Sc2Cu3 (Fdd2) / r²SCAN / mean Bader basin volume (Sc): 12.0 Å³ / mean Bader basin volume (Cu): 18.9 Å³
Ti4Mo2C3P3 (C2/c) / r²SCAN / mean Bader basin volume (Ti): 8.5 Å³ / mean Bader basin volume (Mo): 12.5 Å³ / mean Bader basin volume (C): 11.9 Å³ / mean Bader basin volume (P): 18.3 Å³
Sc3Sb2Se (Immm) / r²SCAN / mean Bader basin volume (Sc): 12.1 Å³ / mean Bader basin volume (Sb): 37.5 Å³ / mean Bader basin volume (Se): 31.5 Å³
La3RhAuO (P21/m) / r²SCAN / mean Bader basin volume (La): 25.5 Å³ / mean Bader basin volume (Rh): 31.9 Å³ / mean Bader basin volume (Au): 40.0 Å³ / mean Bader basin volume (O): 13.7 Å³
Rb2CeTeO6 (Fm-3m) / r²SCAN / mean Bader basin volume (Rb): 20.8 Å³ / mean Bader basin volume (Ce): 15.6 Å³ / mean Bader basin volume (Te): 8.7 Å³ / mean Bader basin volume (O): 13.8 Å³
La6PtAu2N (P21/c) / r²SCAN / mean Bader basin volume (La): 26.6 Å³ / mean Bader basin volume (Pt): 33.0 Å³ / mean Bader basin volume (Au): 37.9 Å³ / mean Bader basin volume (N): 16.0 Å³
Ag3MgF6 (P21/c) / r²SCAN / mean Bader basin volume (Ag): 17.2 Å³ / mean Bader basin volume (Mg): 4.4 Å³ / mean Bader basin volume (F): 12.9 Å³
Hf2AuP (R-3m) / r²SCAN / mean Bader basin volume (Hf): 13.9 Å³ / mean Bader basin volume (Au): 27.7 Å³ / mean Bader basin volume (P): 21.8 Å³
Ru9Al3B8 (P-62m) / r²SCAN / mean Bader basin volume (Ru): 15.5 Å³ / mean Bader basin volume (Al): 5.2 Å³ / mean Bader basin volume (B): 6.9 Å³
Ba2CuAuP2 (P-6m2) / r2SCAN+rVV10 / mean Bader basin volume (Ba): 25.6 Å³ / mean Bader basin volume (Cu): 17.8 Å³ / mean Bader basin volume (Au): 25.1 Å³ / mean Bader basin volume (P): 25.7 Å³
LaNiCN (P4/nmm) / r²SCAN / mean Bader basin volume (La): 18.3 Å³ / mean Bader basin volume (Ni): 10.9 Å³ / mean Bader basin volume (C): 8.6 Å³ / mean Bader basin volume (N): 12.3 Å³
Fe3CoAl4 (P4/mmm) / r²SCAN / mean Bader basin volume (Fe): 17.5 Å³ / mean Bader basin volume (Co): 18.5 Å³ / mean Bader basin volume (Al): 6.7 Å³
LaCuZn3 (P63/mmc) / r²SCAN / mean Bader basin volume (La): 22.7 Å³ / mean Bader basin volume (Cu): 14.9 Å³ / mean Bader basin volume (Zn): 18.5 Å³
PbY2CdO6 (R3) / r²SCAN / mean Bader basin volume (Pb): 14.6 Å³ / mean Bader basin volume (Y): 12.8 Å³ / mean Bader basin volume (Cd): 15.3 Å³ / mean Bader basin volume (O): 14.7 Å³
Mg(IO3)Cl (Cmce) / r2SCAN+rVV10 / mean Bader basin volume (Mg): 5.0 Å³ / mean Bader basin volume (I): 14.9 Å³ / mean Bader basin volume (Cl): 29.0 Å³ / mean Bader basin volume (O): 14.1 Å³
NdAgPb (P63mc) / r²SCAN / mean Bader basin volume (Nd): 22.2 Å³ / mean Bader basin volume (Ag): 24.5 Å³ / mean Bader basin volume (Pb): 32.2 Å³